DFT results

r²SCAN with HSE06 band edges run on crystalline W3Al on amorphous HfO2 (remark: a learned potential made the glass; doubtful) finished: hole barrier = 4.003 eV
r²SCAN with HSE06 band edges run on W3Y on amorphous ZrO2 (remark: a learned potential made the glass; doubtful) finished: hole barrier = 4.30 eV
r²SCAN with HSE06 band edges run on crystalline Ta3Ru in contact with a-ZrO2, with 4.5 interfacial O atoms per nm² (remark: a learned potential made the glass; doubtful) finished: hole barrier = 3.873 eV
r²SCAN with hybrid band edges run on amorphous Mg0.6Nb0.4O1.16N0.29 on GaN (remark: a learned potential made the glass) finished: hole barrier = 0.824 eV
r²SCAN with HSE06 band edges run on crystalline Hf3TiN4 in contact with a-Al2O3, with 7 interfacial O atoms per nm² (remark: a learned potential made the glass; doubtful) finished: hole barrier = 3.602 eV
r²SCAN with HSE06 band edges run on largely disordered LuZr in contact with a-HfSiO4, with 2 interfacial O atoms per nm² (remark: a learned potential made the glass; doubtful) finished: hole barrier = 5.061 eV
r²SCAN+rVV10 with HSE06 band edges run on Ag(111) [Fm-3m]/BiVO4(001) [Pbcn] contact (remark: this method failed a lab check: a barrier's change between two metals on one substrate) finished: hole barrier = 3.17 eV
r²SCAN with HSE06 band edges run on TcW in contact with a-Al2O3 (remark: a learned potential made the glass; doubtful) finished: hole barrier = 4.26 eV
r²SCAN with HSE06 band edges run on largely disordered AuCr on amorphous HfO2 with 2 O/nm² between them (remark: a learned potential made the glass; doubtful) finished: hole barrier = 3.377 eV
r²SCAN with HSE06 band edges run on CrPt in contact with a-ZrO2 (remark: a learned potential made the glass; doubtful) finished: hole barrier = 3.498 eV
r²SCAN+rVV10 with HSE06 band edges run on LiZn(111) [Fd-3m]/Bi2O3(010) [P2_1/c] contact (remark: this method failed a lab check: a barrier's change between two metals on one substrate) finished: hole barrier = 1.71 eV
r²SCAN with HSE06 band edges run on W3Os in contact with a-HfSiO4 (remark: a learned potential made the glass; doubtful) finished: hole barrier = 4.48 eV
r²SCAN with HSE06 band edges run on AuTc in contact with a-HfSiO4 (remark: a learned potential made the glass; doubtful) finished: hole barrier = 3.92 eV
r²SCAN with HSE06 band edges run on crystalline NbTiC2 in contact with a-ZrO2, with 4.5 interfacial O atoms per nm² (remark: a learned potential made the glass; doubtful) finished: hole barrier = 4.188 eV
r²SCAN+rVV10 with HSE06 band edges run on 1L-BiOBr on a Pt3Sn(111) electrode (remark: this method failed a lab check: a barrier's change between two contacts, against spectra) finished: hole barrier = 3.009 eV